Computed values

According to MACE-MPA-0 (machine-learned potential), LiGeBiSe₃ in P3m1, No. 156 has a GH of 14.66 GPa, an aggregate Young's modulus Y (VRH) of 38.73 GPa, a C11 of 69.67 GPa, a C12 of 29.98 GPa, a C13 of 22.46 GPa and a C33 of 45.24 GPa. At the HSE06 level, neutral interstitial oxygen (Oᵢ) in double perovskite NbCoSr₂O₆ in Fm-3m, No. 225 (supercell of 40 atoms) shows a calculated largest gap near EF of 3.391 eV and a calculated ε(lowest unoccupied) − ε(highest occupied) of 3.391 eV. At the r²SCAN level, NiScAs in Pnma, No. 62 shows a shear modulus G of 76.0 GPa, an elastic modulus (E) of 193 GPa, a ν of 0.27, a ρ of 6.52 g/cm3, a bulk modulus −V(∂P/∂V) of 138 GPa and an elastic anisotropy (universal index) of 0.05. According to QSGW, ZnBa₂N₂ in I4/mmm, No. 139 has a minimum direct band gap (QSGW) of 2.29 eV. According to r2SCAN+rVV10, the SrIn₂P₂(0001) (P6₃/mmc)/Zn₃P₂(101) (P4₂/nmc) interface has a work of separation W_sep of 1.11 J m⁻², a d_min (film–substrate) of 2.60 Å and an interface dipole of 0.0821 eV. According to r²SCAN, Cs₃InS₃O₁₂ in R3c, No. 161 has an energy above hull (E_hull) of 0.0 meV per atom, a cohesive energy of the solid of 4.37 eV per atom and a ρ of 3.84 g/cm3. According to r²SCAN, RhNiCr₂ in P4/mmm, No. 123 has a DOS(EF) of 0.86 per eV per atom. According to r²SCAN, CuAgTl₂F₈ in P-1, No. 2 has a DOS(EF) (with SOC) of 0.14 per eV per atom. According to r²SCAN, Mn₂NpGe₂ in I4/mmm, No. 139 (remark: not the ground state) has a magnetization M of 2.32 μB/atom. At the r²SCAN level, MgCu₂O₄ in I4₁/amd, No. 141 (T = 300 K) shows a frequency at 50% cumulative lattice thermal conductivity for 100 nm grains of 127 cm-1 and a frequency at 90% cumulative lattice thermal conductivity for 100 nm grains of 288 cm-1. At the r²SCAN level, orthorhombic lead(II) chromate shows a minimum Cr–O interatomic distance of 1.62 Å and a minimum Pb–O interatomic distance of 2.46 Å. At the PBEsol+D3 level, AlCu₂ in P-3m1, No. 164 shows a density of states within about 0.2 eV of the Fermi energy of 0.217 states/eV per atom.